With r2SCAN-L, we obtain for UGe3 in Pm-3m a volume of the unit cell (Z = 1) of 74.63 Å³ and a volume per atom of 18.66 Å³.
With PET-MAD-S 1.6 (machine-learned potential), we obtain for CoNiGeSi in Pmc2_1 a cell volume V of 98.75 Å³ and a number of atoms in the cell of 8.